Calculated properties

compound	symmetry	theory	result
Sr₂Pt₃	Cmce, orthorhombic	r2SCAN	unit cell volume (Z = 4) 463.6 Å³
TaVW4C3	Cm	r2SCAN	unit cell volume (Z = 2) 223.0 Å³
copper aluminum diselenide	P6₃/mmc, hexagonal	PBEsol	unit cell volume (Z = 2) 173.7 Å³; volume per atom 21.71 Å³
SnHg₂ZnTe₄	P-4m2, tetragonal	HSE06	unit cell volume 288.7 Å³; number of atoms in the cell 8